First-principles data

Formula & Symmetry & Case & Theory & Remark & Result \\
\hline
HfTa2Nb2 & - & thin film exposing the (0001) face, about 10 Å thick (on the ordered crystal's own axes), with V for the outermost Ta & DFT (PBEsol) & - & average DOS within approximately ±0.2 eV of the Fermi level 1.315 states/eV per atom; spin polarisation of the electronic states near the Fermi level -18.27 %; maximum local spin moment 1.424 μ_B \\
SrRh2Ga2 & I4/mmm & - & HISS+SOC & - & average DOS within approximately ±0.2 eV of the Fermi level 0.207 states/eV per atom \\
D022 TiAl3 & - & - & revTPSS & - & average DOS within approximately ±0.2 eV of the Fermi level 0.429 states/eV per atom; mean Fermi speed 4.709 10⁵ m/s \\
SrCr2C2 & I4/mmm & +1% biaxial strain in the (001) plane & r²SCAN+rVV10 & - & average DOS within approximately ±0.2 eV of the Fermi level 0.431 states/eV per atom; spin polarisation of the electronic states near the Fermi level 23.26 %; maximum local spin moment 1.850 μ_B \\
LaCoGe6 & P4/mmm & - & DFT (PBEsol) & doubtful & average DOS within approximately ±0.2 eV of the Fermi level 0.605 states/eV per atom \\
FePt5 & P4/mmm & (110) facet, 5.8 Å film & DFT (PBEsol) & - & average DOS within approximately ±0.2 eV of the Fermi level 1.357 states/eV per atom; spin polarisation of the electronic states near the Fermi level -5.89 %; maximum local spin moment 3.221 μ_B \\
BaNiIrSi2 & I-4m2 & - & DFT (PBEsol) & - & average DOS within approximately ±0.2 eV of the Fermi level 0.594 states/eV per atom; Hill shear modulus 32.04 GPa; VRH-averaged elastic modulus E 83.00 GPa; C11 137.0 GPa; C12 28.20 GPa; C13 59.40 GPa \\
WRh3 & Pmmn & (100) surface, 6.5 Å film & r²SCAN+SOC & - & average DOS within approximately ±0.2 eV of the Fermi level 1.198 states/eV per atom \\
Co4NiAg3 & R-3m & - & TM & - & average DOS within approximately ±0.2 eV of the Fermi level 0.866 states/eV per atom; spin polarisation of the electronic states near the Fermi level -64.59 %; maximum local spin moment 1.817 μ_B \\
Hf3Mo & Immm & on the lattice of Ti3Mo & rMS-RPBEl & - & average DOS within approximately ±0.2 eV of the Fermi level 1.012 states/eV per atom; mean Fermi speed 4.363 10⁵ m/s \\
Zr6VGa2 & - & thin film exposing the (10-10) face, about 13 Å thick (on the ordered crystal's own axes) & DFT (PBEsol) & - & average DOS within approximately ±0.2 eV of the Fermi level 1.095 states/eV per atom \\
Li4IrCu & I422 & - & BEEF-vdW & - & average DOS within approximately ±0.2 eV of the Fermi level 0.265 states/eV per atom; Drude plasma energy ħω_p averaged over directions 3.819 eV; Drude plasma frequency for light polarized in the basal plane 3.007 eV; ħω_p,c 5.066 eV; ρ0λ averaged over transport directions 22.29 10⁻¹⁶ Ω m²; in-plane ρ0 × λ (⊥ c) 30.10 10⁻¹⁶ Ω m² \\
Ag7Cu3 & C2/m & at 4 GPa & DFT (PBEsol) & - & average DOS within approximately ±0.2 eV of the Fermi level 0.258 states/eV per atom \\
Sc6Ga2N & Fm-3m & - & r²SCAN+SOC & - & average DOS within approximately ±0.2 eV of the Fermi level 0.913 states/eV per atom \\
full-Heusler ZrCo2Ga & - & -2% biaxial strain in the (001) plane & DFT (LDA) & - & average DOS within approximately ±0.2 eV of the Fermi level 0.793 states/eV per atom; mean Fermi speed 2.612 10⁵ m/s; maximum local spin moment 0.000 μ_B \\
CoPd7 & Fm-3m & on the lattice of CoFe7 & hybrid DFT (HSE06) & - & average DOS within approximately ±0.2 eV of the Fermi level 0.410 states/eV per atom; spin polarisation of the electronic states near the Fermi level -59.34 %; Hill shear modulus 109.9 GPa; VRH-averaged elastic modulus E 299.8 GPa; C11 456.2 GPa; C12 323.8 GPa \\